r2SCAN run on LiPaSe₂ in No. 166 finished: cell volume (hexagonal axes, Z = 3) = 277.6 Å³
r²SCAN+rVV10 run on Na₄Sm₃BiSe₈ in No. 166 finished: cell volume (hexagonal axes, 48 atoms) = 1258 Å³
SevenNet-l3i5 (machine-learned potential) run on TiAgAl₂ in No. 156 finished: cell volume (4 atoms) = 68.20 Å³
r2SCAN run on CrCl₃ in No. 12 finished: cell volume = 379.4 Å³, number of formula units Z = 4, volume per atom = 23.71 Å³
r²SCAN+U run on BaMnCrO₆ in No. 164 finished: cell volume (72 atoms) = 1096 Å³
BEEF-vdW run on YHfIr₂Al in No. 119 finished: cell volume (Z = 2) = 200.1 Å³
PBEsol run on Y₃SiC in No. 221 finished: cell volume = 106.9 Å³, number of formula units Z = 1
PET-OMat-S (machine-learned potential) run on Sc2Ta2Al3GaSi4 in C2 finished: cell volume = 396.6 Å³, number of formula units Z = 2